First-principles data

Crystal	Symmetry	Method	Total magnetic moment [μB per formula unit]
SrFeCmHfO6	F-43m	r²SCAN+U	0.00